First-principles data

Task: estimate the r2SCAN result for titanium cobalt boride (Ti2CoB2) (space group Cmmm).
Answer: total magnetic moment per formula unit 1.09 μB

Task: estimate the PBEsol result for titanium vanadium hydride (Ti2VH7) (space group Cmcm).
Answer: net moment 0.00 μB/formula unit

Task: estimate the HSE06 result for In10Ge2O19 (space group Cmc21).
Answer: magnetic moment per formula unit 0.00 μB

Q: What does PBEsol give for Pd2Co2Ni2SiGe2 (space group Pm) (remark: another spin order may be lower)?
A: The net magnetic moment is 0.73 μB/formula unit.

Q: What does r²SCAN+rVV10 give for cadmium neptunium chloride (CdNpCl6) (space group C2/m)?
A: The total magnetic moment per formula unit is 0.00 μB.

Task: estimate the r²SCAN+rVV10 result for potassium metaborate (space group R-3c).
Answer: net magnetic moment 0.00 μB per formula unit

Q: What does r2SCAN give for xenon(II) chloride (space group Ibam)?
A: The total magnetic moment per formula unit is 0.00 μB.

Q: What does HSE06 give for tetragonal thallium monoselenide?
A: The magnetic moment per formula unit is 0.00 μB.

Task: estimate the PBE+D3(BJ) result for VSnS3Se (space group P3m1) (remark: another spin order may be lower).
Answer: magnetic moment per formula unit 1.02 μB

Task: estimate the r²SCAN+rVV10 result for cesium cerium bromide (Cs2CeBr6) (space group P-3m1).
Answer: total spin moment 0.00 μB/formula unit

Q: What does r²SCAN+U give for nickel oxide (Ni7O10) (space group P2/m)?
A: The net moment is 0.00 μB/formula unit.

Q: What does r2SCAN give for sodium orthotantalate (space group I-43m)?
A: The total magnetic moment is 0.00 μB per formula unit.

Q: What does PBEsol give for FeCN2 (space group P63/mmc) (remark: not the ground state)?
A: The net moment is 3.72 μB/formula unit.

Task: estimate the r2SCAN result for Y3HfPt4SnBi3 (space group P-43m).
Answer: total magnetic moment 0.00 μB per formula unit

Task: estimate the r²SCAN+rVV10 result for RbLiNpBr5 (space group C2/c).
Answer: net moment per formula unit 0.00 μB

Task: estimate the WC result for intermetallic Mn4NiGa5 (space group P4/mmm) (remark: another spin order may be lower).
Answer: magnetic moment 9.92 μB/formula unit